First-principles data

La2CuFeO6 (C2/m) was studied in r2SCAN+U, where its local magnetic moment on Cu equals -0.90 μ_B and its local magnetic moment on Fe equals 3.76 μ_B. Cs2HfF6 (P-3m1) was studied in r2SCANh, where its heat of formation equals -3.75 eV/atom. Ir4SiP (P4/mmm) was studied in r²SCAN, where its main component Vzz of the EFG tensor at Si equals -0.05 ×10²¹ V/m², its main component Vzz of the EFG tensor at P equals 0.19 ×10²¹ V/m² and its asymmetry parameter of the electric field gradient at P equals 0.00. Within r²SCAN, the (010) facet of AgInS2 (Pna21) (top layer AgInS2, then AgInS2, from the bulk band edges) is found to have a conduction band minimum below the vacuum level of 5.00 eV. Within r2SCAN+U, ZnMnTi2O6 (R32) is found to have a heat of formation of -2.68 eV/atom. Within r2SCAN+U, a neutral O vacancy in CoHf4(AsO4)6 (R-3) is found to have a ΔM_tot per vacancy of 0.00 μ_B. Within r2SCAN+rVV10, (C12H14N2)Br2 (P-1) is found to have a mean Bader atomic volume of carbon of 10.5 Å³, a mean Bader atomic volume of hydrogen of 5.8 Å³, a mean Bader atomic volume of nitrogen of 10.4 Å³ and a mean Bader atomic volume of bromine of 41.9 Å³. PtSe2F (P-1) (at 600 K) was studied in r2SCAN+rVV10, where its frequency at 50% cumulative lattice thermal conductivity for 100 nm grains equals 49 cm^-1 and its frequency at 90% cumulative lattice thermal conductivity for 100 nm grains equals 123 cm^-1. Within r2SCAN+U, BaMoSbO6 (P312) is found to have a vibrational free energy F_vib at T = 50 K of 65 meV atom⁻¹, a vibrational free energy F_vib at T = 100 K of 63 meV atom⁻¹, a vibrational free energy F_vib at T = 200 K of 52 meV atom⁻¹, a vibrational free energy F_vib at T = 298 K of 33 meV atom⁻¹, a vibrational free energy F_vib at T = 600 K of -60 meV atom⁻¹ and a vibrational free energy F_vib at T = 1000 K of -239 meV atom⁻¹. Tutton salt Tl2Mn(SO4)2·6H2O was studied in r2SCAN+U+rVV10 shifted to the HSE06 gap, where its photon energy at which the direct absorption coefficient reaches 1 μm⁻¹ equals 5.45 eV, its calculated absorption onset energy minus bandgap equals 0.51 eV, its photon energy at which the direct absorption coefficient reaches 10 μm⁻¹ equals 6.78 eV, its coefficient of direct absorption for 589 nm light equals 0.00 per μm and its photovoltaic efficiency limit of a 0.5 μm film from direct optical transitions equals 0.0 %. Ba3Sr2Ca4Mg3Si6O24 (P3) was studied in r²SCAN, where its mh (∥ ab) equals 17 m0 and its effective mass of holes in the c direction equals 9.9 m0. CaMgCu (P-62m) was studied in r²SCAN, where its hyperbolic bandwidth equals 0.00 eV and its interband ε2 averaged over 800–2500 nm equals 34. La3Ni3Sn (P63/m) was studied in r²SCAN, where its Ni–Ni nearest-neighbor distance equals 2.43 angstrom, its La–Ni nearest-neighbor distance equals 2.85 angstrom and its La–Sn nearest-neighbor distance equals 3.49 angstrom. K2MgH4 (I4/mmm) was studied in r²SCAN, where its highest longitudinal-optic (LO) polar mode frequency equals 1249 cm^-1. ZrCoBC (P4/nmm) was studied in r²SCAN, where its total magnetic moment per atom equals 0.03 μB per atom. Within PBEsol, Cu5Si (Amm2) is found to have a volume per atom of 11.5 Å^3/atom.